First-principles data

When a Pr substitutional on Y in BaKO7Si2Y (space group P21/c) is calculated with r2SCAN with HSE06 band edges, the ZPL position for electron capture by a center of charge +1 is 5.59 eV, the relaxation energy for electron capture in charge state +1 is 1.38 eV, the mean energy of the phonons coupled to electron capture by a center of charge +1 is 66 meV, the lower bound on the Huang–Rhys factor S for electron capture in charge state +1 is 20.8, the classical CC-diagram barrier to nonradiative electron trapping by a defect of charge +1 is 3.21 eV and the peak emission energy Eem for electron capture at charge +1 (if radiative) is 4.21 eV.

We ran r2SCAN+rVV10 on a hexagonal LaGa2(10-12)/monoclinic B4C(010) junction (remark: this method failed a lab check: work of separation) and found that its work of separation is 3.48 J/m^2.

When an interstitial H atom in Ca2GeN4Si (space group I-4) (in the growth that favours it most) is calculated with r2SCAN with HSE06 band edges, the defect formation energy at the valence band maximum (q = +1) is -0.79 eV and the defect formation energy at the valence band maximum (q = -1) is 5.25 eV.

We ran r²SCAN on As4Ir3La2Mg (space group P-4m2) and found that its G is 45.1 GPa, its tensile modulus is 121 GPa, its Poisson's ratio is 0.34, its theoretical density is 10.1 g/cc and its bulk modulus B is 129 GPa.

We ran r²SCAN on Ge2K2O7Sn2 (space group P-3m1) and found that its electron band mass is 0.59 m_0.

When holes in La3Au3Sb4 (space group I-43d) is calculated with HSE06+SOC, the thermopower at 300 K for a doping level of 1e+18 cm⁻³ is 566 μV/K, the thermopower at 300 K for a doping level of 1e+19 cm⁻³ is 368 μV/K, the thermopower at 300 K for a doping level of 1e+20 cm⁻³ is 183 μV/K and the thermopower at 300 K for a doping level of 1e+21 cm⁻³ is 64 μV/K.

When Al2Au2Ce (space group P4/nmm) is calculated with r²SCAN (remark: metallic, and in good metals electrons carry most of the heat), the B/G ratio is 2.46, the longitudinal sound velocity is 4.03 km s⁻¹, the transverse sound velocity is 2.07 km s⁻¹, the vm is 2.32 km s⁻¹, the θD is 252 K and the minimum lattice contribution to the thermal conductivity is 0.61 W/m·K.

We ran r2SCAN+U on NdO3Ti (space group Pnma) (at 600 K) and found that its lattice contribution to the thermal conductivity along a within one grain of size 100 nm is 2.4 W/m·K, its lattice thermal conductivity along the b axis within a single 100 nm grain is 2.9 W/m·K and its phonon thermal conductivity in the c direction inside one 100 nm grain is 2.6 W/m·K.